First-principles data

- YAcO2Se (space group P4mm): r2SCAN in-plane (ab) electron effective mass 0.75 m₀, effective electron mass in the c direction 0.98 m₀
- Sr3CaRhO6 (space group R-3c): r2SCAN in-plane (ab) electron effective mass 5.7 m₀, effective electron mass in the c direction 7.2 m₀
- Na2In(CO3)(PO4) (space group P21/m): r2SCAN electron effective mass along b 0.52 m₀, conduction-band effective mass 4° off the bc-plane normal 0.57 m₀, electron effective mass along a direction 4° from [001] 0.96 m₀
- Cu2ZrS3 (space group P21/m): r2SCAN+rVV10 electron effective mass along b 0.48 m₀, electron effective mass along a direction 16° from [001] 0.85 m₀, conduction-band effective mass 16° off the bc-plane normal 7.2 m₀